DFT results

Compound  Space group  Method  Remark  Result
Li2F  No. 164  PW91  -  volume of the conventional unit cell 36.62 Å³; number of formula units Z 1
Er3PbB  No. 221  PET-OMat-S (machine-learned potential)  -  unit cell volume (Z = 1) 123.7 Å³
β-LiPb  Pm-3m  DFT (r2SCAN)  -  cell volume 44.27 Å³; number of atoms in the cell 2; volume per atom 22.13 Å³
Gd2H2Br3Cl  No. 156  r2SCAN+rVV10  -  unit-cell volume 175.4 Å³; number of formula units Z 1; volume per atom 21.93 Å³
Cu7ZnAl4  No. 2  DFT (r2SCAN)  -  unit cell volume (Z = 1) 151.4 Å³
PdNiGe  P63/mmc  DFT (LDA)  -  unit cell volume (Z = 2) 77.81 Å³
Ta4AlGa  No. 65  DFT (PBEsol)  -  volume of the unit cell 202.6 Å³; number of atoms in the cell 12; volume per atom 16.88 Å³
spinel TiS2  -  DFT (r2SCAN)  -  unit cell volume 944.9 Å³; number of formula units Z 16
La3SeO3  R-3  SevenNet-0 (machine-learned potential)  -  unit cell volume (hexagonal axes) 945.1 Å³; number of atoms in the cell 42
Rb3KF4  Pm-3m  rSCAN  -  unit cell volume (8 atoms) 170.3 Å³
CoCu  Cmmm  EAM (force field)  -  unit cell volume 46.78 Å³; number of atoms in the cell 4
Cd3Zn3Te2S2Se2  No. 8  PET-OMat-S (machine-learned potential)  -  unit cell volume 656.3 Å³; number of formula units Z 2; volume per atom 27.35 Å³
Ga2AlPAs2  No. 156  DFT (LDA)  -  unit cell volume 128.6 Å³; number of atoms in the cell 6; volume per atom 21.43 Å³
Mg6SSe5  No. 12  DFT (PBEsol)  -  conventional cell volume 474.0 Å³; number of formula units Z 2
Pb2BO3Br  No. 150  DFT (r2SCAN)  -  cell volume 146.3 Å³; number of atoms in the cell 7; volume per atom 20.90 Å³
TaTi3S4Se4  No. 156  GFN1-xTB (tight binding)  doubtful: it relaxed to a cell whose proportions differ from the given one's by over 8%  unit-cell volume 215.5 Å³; number of atoms in the cell 12